Q: What does r2SCAN+U give for cubic CaMn7O12 (temperature: 300 K) (remark: metallic, and in good metals electrons carry most of the heat; the lattice part leaves out scattering by electrons, so may be too high)?
A: The isotope-pure lattice thermal conductivity (LTC) is 4.4 W/m-K, the C_V per unit volume is 3.23 MJ/(m³ K), the heat-capacity-weighted mean anharmonic linewidth relative to frequency (%) is 3.5 and the 100 × F_cubic/F_harmonic at classical thermal displacements is 15.